Computed values

La₂GdO₃ (space group P-3m1, No. 164)
functional: r²SCAN
volume of the conventional unit cell: 97.26 Å³
number of formula units Z: 1
volume per atom: 16.21 Å³

Ni₃Ge₂ (space group Pmma, No. 51)
functional: r²SCAN
conventional cell volume (Z = 2): 125.1 Å³

ordered Mo₀.₂₅W₀.₇₅ (space group Fm-3m, No. 225)
functional: RPBE
conventional cell volume (16 atoms): 257.4 Å³
volume per atom: 16.08 Å³

Pt₂NiCu₃ (space group C2/m, No. 12)
functional: r2SCAN+rVV10
cell volume V: 150.8 Å³
number of formula units Z: 2

LaCrGe₃ (space group P6₃/mmc, No. 194)
functional: PET-OMat-S (machine-learned potential)
cell volume (Z = 2): 192.7 Å³

ferroelectric lithium tantalate
functional: r²SCAN
cell volume (hexagonal axes): 315.4 Å³
number of atoms in the cell: 30

BaYCuO₃ (space group Pnma, No. 62)
functional: r²SCAN
cell volume V: 400.8 Å³
number of formula units Z: 4

CuAl₂Sn₂P₅ (space group C2, No. 5)
functional: r2SCAN+rVV10
unit cell volume (Z = 8): 1725 Å³